First-principles data

CrRh2Zn (space group No. 225) was studied in DFT (r2SCAN), where its bulk modulus B equals 200 GPa.

Within DFT (LDA), AgLaF4 (space group P4/mmm) is found to have a bulk modulus B of 89 GPa.